First-principles data

r²SCAN gives V7W6 (space group R-3m) a unit-cell volume (hexagonal axes) of 565.1 Å³ and a number of atoms in the cell of 39.
GGA-PBEsol gives InAlP₂ (space group P4̄m2, #115) a unit-cell volume of 91.01 Å³ and a number of atoms in the cell of 4.
r²SCAN gives K2C2O4 (space group Pbam) a unit-cell volume of 226.6 Å³, a number of atoms in the cell of 16 and a volume per atom of 14.16 Å³.
GGA-PBEsol predicts that Ir₅V₃ (space group Amm2, #38) has a unit-cell volume of 216.5 Å³ and a number of formula units Z of 2.
r²SCAN gives GaPbF₇ (space group P2₁, #4) a unit-cell volume (Z = 2) of 225.9 Å³ and a volume per atom of 12.55 Å³.
r²SCAN+rVV10 gives Cd3In2Se3S3 (space group R3) a unit-cell volume (hexagonal axes) of 915.4 Å³ and a number of atoms in the cell of 33.
WC predicts that SnScIO₆ (space group P312, #149) has a unit-cell volume (Z = 1) of 113.4 Å³.
PET-MAD-S 1.6 (machine-learned potential) predicts that B₂NP (space group R3m, #160) has a unit-cell volume (hexagonal axes, Z = 3) of 105.9 Å³.
PBE+U predicts that Ca3FeCoO6 (space group R-3c) has a unit-cell volume (hexagonal axes) of 795.3 Å³ and a number of atoms in the cell of 66.
r²SCAN gives Al₆CuPd₅ (space group Cmmm, #65) a unit-cell volume of 336.2 Å³ and a number of atoms in the cell of 24.
r²SCAN+D3 predicts that Mg(OH)₂·H₂O (space group P2₁, #4) has a unit-cell volume of 118.7 Å³, a number of formula units Z of 2 and a volume per atom of 7.420 Å³.
r²SCAN+rVV10 gives BiNi₄Hf₄Sb₃ (space group Pmm2, #25) a unit-cell volume (12 atoms) of 251.1 Å³.
HSEsol gives InAsO3 (space group R3m) a unit-cell volume (hexagonal axes, 15 atoms) of 227.1 Å³.
r²SCAN+rVV10 gives C₂₁H₂₁NO (space group P1, #1) a unit-cell volume of 388.1 Å³ and a number of atoms in the cell of 44.
HSE predicts that Nb₂Ti (space group Cmcm, #63) has a unit-cell volume of 210.1 Å³ and a number of formula units Z of 4.
r²SCAN gives Mn₂RbS₄ (space group P2/m, #10) a unit-cell volume (7 atoms) of 165.1 Å³.
r²SCAN predicts that PdPt₂Ni₂Ru (space group I4mm, #107) (remark: doubtful) has a unit-cell volume (24 atoms) of 322.9 Å³ and a volume per atom of 13.45 Å³.
GGA-PBEsol gives Co2Pd2Te (space group Fdd2) a unit-cell volume of 574.8 Å³ and a number of formula units Z of 8.
r²SCAN gives Hf3Ni2IrAl3 (space group P-62m) a unit-cell volume of 144.9 Å³, a number of formula units Z of 1 and a volume per atom of 16.10 Å³.
r²SCAN gives AlPt₃Mg₂ (space group P4/mmm, #123) a unit-cell volume (6 atoms) of 90.72 Å³ and a volume per atom of 15.12 Å³.
r²SCAN predicts that WTiRb₂N₄ (space group I4̄, #82) has a unit-cell volume (Z = 2) of 297.8 Å³.
MS1 gives NiAs-type AlAs (space group P63/mmc) a unit-cell volume of 72.56 Å³ and a number of atoms in the cell of 4.
r²SCAN gives Cu₄ScY (space group C2/m, #12) a unit-cell volume (12 atoms) of 194.9 Å³ and a volume per atom of 16.24 Å³.
MACE-MPA-0 (machine-learned potential) gives Ni₆SnFe (space group P4/mmm, #123) a unit-cell volume of 192.0 Å³ and a number of atoms in the cell of 16.